Simulation summary

When triclinic C$_3$H$_3$N$_3$S$_3$ (space group P$\bar{1}$, no. 2) is calculated with r2SCAN+D3(BJ), the cell volume V (48 atoms) is 642.5 Å³. When monoclinic BaSb$_2$ (space group P2$_1$/m, no. 11) is calculated with DFT-PBEsol, the cell volume V (6 atoms) is 204.3 Å³. When Hg2AuTe2Cl (space group C2) is calculated with r2SCAN+rVV10, the cell volume V (24 atoms) is 808.3 Å³. When cubic NbPt$_3$ (space group Pm$\bar{3}$m, no. 221) is calculated with DFT (LDA), the cell volume V is 60.59 Å³ and the number of formula units Z is 1.